Computed values

| crystal | space group | method | unit cell volume (Z = 2) [Å³] |
|---|---|---|---|
| Ag2 Se4 W1 | I-42m | rVV10 | 383.7 |